Q: What does DFT-r2SCAN give for MgIrIn [P42/mmc]?
A: The Im ε<sub>inter</sub> at ħω = 0.5 eV is 7.9, the Im ε<sub>inter</sub> at ħω = 0.75 eV is 3.0, the Im ε<sub>inter</sub> at ħω = 1 eV is 4.2, the Im ε<sub>inter</sub> at ħω = 1.25 eV is 4.3, the Im ε<sub>inter</sub> at ħω = 1.5 eV is 4.4 and the Im ε<sub>inter</sub> at ħω = 2 eV is 5.0.

Q: What does DFT-r2SCAN give for BaPd<sub>5</sub>Si<sub>2</sub> [#71]?
A: The Im ε<sub>inter</sub> at ħω = 0.5 eV is 49, the Im ε<sub>inter</sub> at ħω = 0.75 eV is 36, the Im ε<sub>inter</sub> at ħω = 1 eV is 29, the Im ε<sub>inter</sub> at ħω = 1.25 eV is 21, the Im ε<sub>inter</sub> at ħω = 1.5 eV is 19 and the Im ε<sub>inter</sub> at ħω = 2 eV is 16.

Task: estimate the DFT-r2SCAN result for AlIrV<sub>6</sub> [#38].
Answer: Im ε<sub>inter</sub> at ħω = 0.5 eV 77, Im ε<sub>inter</sub> at ħω = 0.75 eV 73, Im ε<sub>inter</sub> at ħω = 1 eV 70, Im ε<sub>inter</sub> at ħω = 1.25 eV 61, Im ε<sub>inter</sub> at ħω = 1.5 eV 46 and Im ε<sub>inter</sub> at ħω = 2 eV 29

Q: What does DFT-r2SCAN give for Y3Ru3Al [Cmcm]?
A: The Im ε<sub>inter</sub> at ħω = 3 eV is 16 and the Im ε<sub>inter</sub> at ħω = 5 eV is 6.6.